{"compound": "Au4S", "space_group": "P-43m", "method": "r2SCAN+rVV10", "theoretical density [g/cc]": 13.78, "energy above the lowest-energy combination of other phases [meV/atom]": 80, "E_coh [eV per atom]": 3.62}
{"compound": "BaSrGeO4", "space_group": "P212121", "method": "r2SCAN with spin–orbit coupling", "spin-splitting energy ΔE (VB) [meV]": 4, "spin splitting ΔCB [meV]": 0.00}
{"compound": "rubidium aluminum sulfate", "space_group": "P-3", "method": "HSE06 hybrid DFT", "calculated minimum direct band gap [eV]": 8.10}
{"compound": "I4/mmm Ca4Bi2O(001) on Pnna GeAsSe(001)", "method": "r2SCAN+rVV10 with HSE06 band edges", "valence band discontinuity ΔEv (positive if higher in Ca4Bi2O) [eV]": 2.59, "conduction band discontinuity ΔEc (positive if higher in Ca4Bi2O) [eV]": 1.24}
{"compound": "half-Heusler HfRhSb", "system": "positive charge carriers (holes)", "method": "HSE06 with spin–orbit coupling", "maximum power factor divided by relaxation time at 300 K [×10¹⁰ W/(m K² s)]": 13, "maximum power factor divided by relaxation time at 600 K [×10¹⁰ W/(m K² s)]": 36, "maximum power factor divided by relaxation time at 900 K [×10¹⁰ W/(m K² s)]": 63}
{"compound": "SrRuO4", "space_group": "I4_1/amd", "system": "calculated at 300 K", "method": "r2SCAN meta-GGA", "phonon thermal conductivity [W m⁻¹ K⁻¹]": 2.9, "κ_lat without phonon-isotope scattering [W m⁻¹ K⁻¹]": 2.9, "lattice thermal conductivity κL for 100 nm grains [W m⁻¹ K⁻¹]": 2.4, "phononic thermal diffusivity [mm²/s]": 1.5, "isochoric heat capacity Cv [MJ/(m³ K)]": 1.99, "anharmonic phonon linewidth as a percentage of phonon frequency (weighted by heat capacity)": 5.2}
{"compound": "Sc2RuIn3", "space_group": "P6_3/mmc", "method": "r2SCAN meta-GGA", "worst-axis ρ0λ [×10⁻¹⁶ Ω m²]": 34.2, "transport spin polarization [%]": -6}
{"compound": "G-phase Ta6Ni16Si7", "method": "r2SCAN meta-GGA", "unscreened plasma frequency [eV]": 1.78, "Fermi velocity vF (rms) [×10⁵ m/s]": 1.66, "resistivity–mean free path product (ρλ) [×10⁻¹⁶ Ω m²]": 30.1}
{"compound": "CuMg3O4", "space_group": "Cmmm", "method": "r2SCAN meta-GGA", "distance between the nearest copper and oxygen atoms [angstrom]": 1.97, "distance between the nearest magnesium and oxygen atoms [angstrom]": 2.04}
{"compound": "Os2OCl8", "space_group": "C2/m", "method": "r2SCAN+rVV10", "Vzz(O) [×10²¹ V/m²]": 6.55, "quadrupole asymmetry parameter for oxygen": 0.78, "modulus of the oxygen nuclear quadrupole coupling e²Qq/h [MHz]": 4.05, "O NQR frequency ν_NQR (highest line) [MHz]": 1.11}
{"compound": "Ba2PdF6", "space_group": "Cmce", "system": "XPS F 1s signal, reference: LiF, in space group 225", "method": "r2SCAN meta-GGA", "core-level binding energy shift due to initial-state effects [eV]": 2.86, "core-hole screening contribution to the binding energy shift [eV]": -1.22}
{"compound": "ThAl", "space_group": "Cmcm", "method": "r2SCAN meta-GGA", "volume [Å^3/atom]": 27.0}
{"compound": "Ba4BiO6", "space_group": "R-3c", "system": "ε_biax = -2.4% in the (10-10) plane", "method": "optPBE-vdW", "calculated VBM–CBM gap [eV]": 0.00}
{"compound": "La2Ni9In", "space_group": "Cmmm", "method": "r2SCAN meta-GGA", "density of electronic states at εF [per eV per atom]": 0.73}
{"compound": "Ca3Au8Bi", "space_group": "P3m1", "method": "r2SCAN meta-GGA", "unscreened free-carrier plasma energy ħω_p [eV]": 3.40, "unscreened plasma energy (minimum over polarisation directions) [eV]": 3.16, "lowest plasmon excitation energy [eV]": 9.30, "negative of the ratio of the real to the imaginary part of the permittivity at 633 nm": 0.55, "solar absorptance of an opaque sample [%]": 35, "daylight transmittance of a 10 nm film [%]": 30}
{"compound": "cesium lead bromide", "space_group": "Cmcm", "system": "+2% [100] uniaxial strain", "method": "revPBE0", "calculated minimum direct band gap [eV]": 4.459}
{"compound": "Cs2GaTaSe5", "space_group": "C2", "system": "elements: metals", "method": "r2SCAN+rVV10", "E_form of the lowest-energy stoichiometric antisite pair [eV]": 1.64}
{"compound": "non-crystalline Y40O60", "system": "Mo-for-Y substitution, mean across sites", "method": "HSE06 hybrid DFT", "remark": "this method missed its lab check; a learned potential made the glass", "vertical charge transition level above the VBM, charge -1 to 0 [eV]": 2.92, "unrelaxed charge transition level, energy below E_CBM, -1 → 0 in the -1 geometry [eV]": 2.28}
{"compound": "Y8RuCu2", "space_group": "C2/m", "system": "(100) surface, 8.1-Å-thick slab", "method": "HSE06 hybrid DFT", "calculated VBM–CBM gap [eV]": 0.00}
{"compound": "Sr2EuCaMg2", "space_group": "I4/mmm", "method": "GGA-PBEsol", "remark": "not the ground state", "lowest optical phonon frequency at Γ (imaginary shown as negative) [cm^-1]": 51.27}
{"compound": "NiGeS3", "space_group": "Amm2", "method": "r2SCAN+rVV10", "density of states effective mass of holes [m0]": 1.9, "effective density of states at the valence band edge at 300 K [cm⁻³]": 6.5e+19, "energy separation ΔE to the next valence band [eV]": 0.36}
{"compound": "BaMgS2", "space_group": "Pmmn", "system": "positive charge carriers (holes)", "method": "r2SCAN with spin–orbit coupling", "maximum power factor divided by relaxation time at 300 K [×10¹⁰ W/(m K² s)]": 21, "maximum power factor divided by relaxation time at 600 K [×10¹⁰ W/(m K² s)]": 51, "maximum power factor divided by relaxation time at 900 K [×10¹⁰ W/(m K² s)]": 69}
{"compound": "wurtzite zinc sulfide", "space_group": "P6_3mc", "system": "+6.75% [0001]/[11-20] shear strain", "method": "r2SCAN meta-GGA", "lattice thermal conductivity (κxx + κyy + κzz)/3 at 300 K [W m⁻¹ K⁻¹]": 30.62, "phonon thermal conductivity κph in the plane normal to c at 300 K [W m⁻¹ K⁻¹]": 30.72, "c-axis component of the lattice thermal conductivity tensor at 300 K [W m⁻¹ K⁻¹]": 30.41, "mean κ_lat of the monoisotopic crystal at T = 300 K [W m⁻¹ K⁻¹]": 33.38, "experiment": "unstrained ZnS (F-43m): thermal conductivity = 27 W/(m K) (m-ZnS grade); unstrained ZnS (phase not stated): thermal conductivity = 27 W/(m K) (grade ZnS(m)); unstrained ZnS (wurtzite, P63mc): thermal conductivity = 27 W/(m K) (in the basal plane)"}
{"compound": "SrAu6Zn6", "space_group": "Immm", "method": "r2SCAN meta-GGA", "unscreened free-carrier plasma energy ħω_p [eV]": 5.75, "unscreened plasma energy (minimum over polarisation directions) [eV]": 5.17, "lowest plasmon excitation energy [eV]": 11.33, "negative of the ratio of the real to the imaginary part of the permittivity at 633 nm": 1.2, "solar absorptance of an opaque sample [%]": 23, "daylight transmittance of a 10 nm film [%]": 24}